Crystal, Symmetry, Functional, Theoretical onset above band gap [eV], Onset of direct absorption at 10 per μm [eV], Direct absorption at 589 nm [per μm], Efficiency of an ideal solar cell 0.5 μm thick by direct absorption [%]
BiAl2Te4, "I4/m, No. 87", r2SCAN+rVV10 shifted to the HSE06 gap, 0.21, 2.65, 4.0, 26.9
Cs2PdBrCl5, "I4mm, No. 107", r2SCAN+rVV10 shifted to the HSE06 gap, 0.59, 2.81, 0.00, 9.4